Simulation summary

| compound | symmetry | theory | result |
|---|---|---|---|
| scandium niobium carbide (ScNbC) | Pmmn | r2SCAN meta-GGA | cell volume 94.14 Å³; number of atoms in the cell 6; volume per atom 15.69 Å³ |
| rubidium scandium fluoride (RbSc2F7) | Cmmm | PET-MAD-S 1.6 (machine-learned potential) | cell volume (Z = 2) 286.6 Å³ |
| hafnium tungsten nitride (HfWN2) | P-6m2 | CHGNet 0.3.0 (machine-learned potential) | cell volume (Z = 1) 44.28 Å³ |
| SrZnS4C4N4 | C2 | r2SCAN meta-GGA | cell volume (Z = 2) 597.5 Å³ |
| NbSi2C2Sn | P3m1 | DFT (PBEsol) | cell volume 87.92 Å³; number of atoms in the cell 6 |
| MnVF4 | P21/c | r²SCAN+U | cell volume 154.3 Å³; number of formula units Z 2; volume per atom 12.86 Å³ |
| CrCoF6 | R-3 | DFT (PBEsol) | cell volume (hexagonal axes, 24 atoms) 279.6 Å³ |
| stannite-type ZnCu2GeS4 | - | DFT-LDA | cell volume (Z = 2) 282.8 Å³ |
| cubic perovskite NiTlF3 | - | RPBE | cell volume (5 atoms) 74.18 Å³ |
| copper niobium fluoride (CuNbF6) | Fm-3m | LAK | cell volume (32 atoms) 540.2 Å³ |
| intermetallic FePd7 | Fm-3m | r2SCAN meta-GGA | cell volume (32 atoms) 470.2 Å³ |
| magnesium mercury zinc sulfide (MgHgZnS3) | P3m1 | DFT (PBEsol) | cell volume (Z = 1) 107.7 Å³ |
| W2VSiGe5 | Cm | DFT (PBE) | cell volume 271.2 Å³; number of formula units Z 2 |
| LiAsN2 | I-42d | PET-MAD-S 1.6 (machine-learned potential) | cell volume (Z = 4) 173.6 Å³ |
| PbSb2O6-type SrSb2O6 | P-31m | r2SCAN meta-GGA | cell volume (9 atoms) 131.1 Å³ |
| Ga2Al3As4Bi | R3m | PBE+D3(BJ) | cell volume (hexagonal axes) 740.1 Å³; number of formula units Z 3 |
| francium rubidium hydride (Fr5Rb3H8) | R-3m | r²SCAN+rVV10 | cell volume (hexagonal axes) 1459 Å³; number of formula units Z 3 |
| Tl2SrTe2 | P-3m1 | r2SCAN meta-GGA | cell volume (5 atoms) 194.5 Å³ |
| intermetallic Hf2LiIn | P4/mmm | r2SCAN meta-GGA | cell volume 78.63 Å³; number of atoms in the cell 4 |
| intermetallic Co3GaAl2 | P4/mmm | DFT (PBEsol) | cell volume (6 atoms) 67.86 Å³ |
| intermetallic Zr4CdIn2 | Cmmm | r2SCAN meta-GGA | cell volume 307.3 Å³; number of atoms in the cell 14 |
| Pt2Ni3Pb4 | P3m1 | r²SCAN+rVV10 | cell volume (9 atoms) 168.4 Å³ |
| MoTaSi2C4 | P3m1 | r2SCAN meta-GGA | cell volume 95.77 Å³; number of formula units Z 1 |
| Co9Au6O20 | R-3m | r²SCAN+U | cell volume (hexagonal axes, Z = 3) 1266 Å³ |
| Te4Bi3AsSe2 | Cm | r²SCAN+D4+SOC | cell volume (Z = 2) 634.2 Å³; volume per atom 31.71 Å³ |
| TiCoNiPt | Pmmm | r2SCAN meta-GGA | cell volume 50.84 Å³; number of atoms in the cell 4 |
| cesium platinum chloride (Cs2PtCl4) | P4/mmm | PET-OMAD-S (machine-learned potential) | cell volume 250.2 Å³; number of formula units Z 1 |
| Hg3SnSe2Te2 | C2/m | MACE-MPA-0 (machine-learned potential) | cell volume 466.5 Å³; number of atoms in the cell 16; volume per atom 29.16 Å³ |
| holmium iron carbide (HoFeC2) | Amm2 | r2SCAN meta-GGA | cell volume (8 atoms) 96.72 Å³ |
| sodium strontium lanthanum fluoride (NaSrLaF6) | P3 | r2SCAN meta-GGA | cell volume (Z = 1) 127.1 Å³; volume per atom 14.12 Å³ |
| potassium barium bismuth oxide (KBaBiO4) | I4mm | r2SCAN meta-GGA | cell volume (14 atoms) 240.2 Å³ |
| NiGaAlO4 | Imma | r²SCAN+U | cell volume 270.5 Å³; number of atoms in the cell 28 |